MnS [P63/mmc] | SevenNet-l3i5 (machine-learned potential) | unit-cell volume 67.20 Å³ | number of formula units Z 2
Sc4Sn2C [I4/mmm] | r²SCAN | unit-cell volume (14 atoms) 296.2 Å³
Sr2ZnAsBi [P21/m] | r²SCAN | unit-cell volume 321.7 Å³ | number of formula units Z 2 | volume per atom 32.17 Å³
ScGaO3 [R-3] | PBEsol | unit-cell volume (hexagonal axes, Z = 6) 318.0 Å³ | volume per atom 10.60 Å³
Fr2HgO2 [I4/mmm] | r²SCAN+rVV10 | unit-cell volume 290.9 Å³ | number of atoms in the cell 10 | volume per atom 29.09 Å³
SrInGaO4 [Imma] | SOGGA11 | unit-cell volume 400.6 Å³ | number of formula units Z 4
Cd2NF [P-3m1] | PBE | unit-cell volume (Z = 1) 61.46 Å³
Cr(OH)Cl2·H2O [Cm] | r²SCAN+U+rVV10 | unit-cell volume 206.4 Å³ | number of formula units Z 2